r²SCAN predicts that cubic Zn2AgSc (space group F-43m, No. 216) has a cell parameter a of 6.425 Å, a theoretical density of 7.102 g/cm3 and a mean nearest-neighbour distance of 2.782 Å.